With r2SCAN+rVV10, we obtain for Ca4NTe2 [I4/mmm, No. 139] a cell volume V (14 atoms) of 358.3 Å³.
Calculations on Ga5Al3P8 [Amm2] with PBEsol yield a conventional cell volume of 647.8 Å³ and a number of formula units Z of 2.
Calculations on Co3Ge4NiPd4 [I-42m, No. 121] with SevenNet-l3i5 (machine-learned potential) yield a unit cell volume of 336.2 Å³ and a number of formula units Z of 2.
Calculations on C2SiZr [P-6m2, No. 187] with LDA yield a volume of the unit cell (4 atoms) of 51.76 Å³.